Computed values

When the (1 0 0) facet of RhScGe in Pnma, orthorhombic (terminated by Sc over Rh) is calculated with r²SCAN, the perpendicular relaxation of the outermost scandium atoms away from the slab's central plane is -0.28 Å.
We ran r²SCAN on the (10-14) facet of W3Y2Ba6O18 in R-3m, rhombohedral (terminated by Ba over O) and found that its perpendicular relaxation of the outermost barium atoms away from the slab's central plane is -0.19 Å.
When the (0 1 0) facet of HgCu2SiTe3S in Cm, monoclinic (terminated by CuTe over HgSiTeS) is calculated with r²SCAN+rVV10, the perpendicular relaxation of the outermost copper atoms away from the slab's central plane is -1.09 Å and the perpendicular relaxation of the outermost tellurium atoms away from the slab's central plane is 0.22 Å.
When the (1 0 1) facet of CrLa3N5 in I4/mcm, tetragonal (terminated by a half-occupied layer of N over N and La) is calculated with r²SCAN, the perpendicular relaxation of the outermost nitrogen atoms away from the slab's central plane is -0.47 Å.
We ran r²SCAN+rVV10 on the (10-11) surface of Y5Sb3 in P63/mcm (ending in half a plane of Y over Sb) and found that its perpendicular relaxation of the outermost yttrium atoms away from the slab's central plane is -0.34 Å.
When the (1 0 0) facet of ZnIrRhTi in F-43m, cubic (terminated by a half-occupied layer of TiZn over RhIr) is calculated with r²SCAN, the perpendicular relaxation of the outermost titanium atoms away from the slab's central plane is -0.29 Å and the perpendicular relaxation of the outermost zinc atoms away from the slab's central plane is -0.03 Å.
We ran r²SCAN on the (01-15) facet of delafossite GaCuO2 in R-3m, rhombohedral (terminated by a half-occupied layer of Cu over O) and found that its perpendicular relaxation of the outermost copper atoms away from the slab's central plane is -0.65 Å.
We ran r²SCAN on the (0 0 1) facet of IrSrSi2 in Cmcm, orthorhombic (terminated by IrSrSi2 over IrSrSi2) and found that its perpendicular relaxation of the outermost strontium atoms away from the slab's central plane is 0.18 Å, its perpendicular relaxation of the outermost iridium atoms away from the slab's central plane is -0.04 Å and its perpendicular relaxation of the outermost silicon atoms away from the slab's central plane is -0.04 Å.
We ran r²SCAN on the (001) surface of Mg2Ta2O7 in P-1 (ending in half a plane of O over O and Mg) and found that its perpendicular relaxation of the outermost oxygen atoms away from the slab's central plane is -0.41 Å.
When the (101) surface of BaSc2Bi2S in P4/mmm (ending in half a plane of ScS over Bi) is calculated with r²SCAN+rVV10, the perpendicular relaxation of the outermost scandium atoms away from the slab's central plane is -0.32 Å and the perpendicular relaxation of the outermost sulfur atoms away from the slab's central plane is -0.05 Å.
We ran r²SCAN on the (100) surface of lautite (CuAsS) in Pnma (ending in CuS over As) and found that its perpendicular relaxation of the outermost sulfur atoms away from the slab's central plane is 0.05 Å and its perpendicular relaxation of the outermost copper atoms away from the slab's central plane is -0.42 Å.
We ran r²SCAN on the (0001) surface of Ti3IrPtIn3 in P-6 (ending in half a plane of Ti over IrPtIn3) and found that its perpendicular relaxation of the outermost titanium atoms away from the slab's central plane is -0.32 Å.
When the (0001) surface of SmRu2 in P63/mmc (ending in half a plane of Ru over Sm) is calculated with r²SCAN, the perpendicular relaxation of the outermost ruthenium atoms away from the slab's central plane is -0.49 Å.
When the (0 1 0) facet of Zr2BaF11 in Ibam, orthorhombic (terminated by F over 2 F) is calculated with r²SCAN, the perpendicular relaxation of the outermost fluorine atoms away from the slab's central plane is 0.61 Å.
We ran r²SCAN+rVV10 on the (0 1 -1) facet of La(H2PO2)3·H2O in P-1, triclinic (terminated by H over H, 2 H, P and O) and found that its perpendicular relaxation of the outermost hydrogen atoms away from the slab's central plane is -0.03 Å.
When the (10-10) facet of IrCaO3 in P6322, hexagonal (terminated by Ca over 2 O) is calculated with r²SCAN, the perpendicular relaxation of the outermost calcium atoms away from the slab's central plane is -0.24 Å.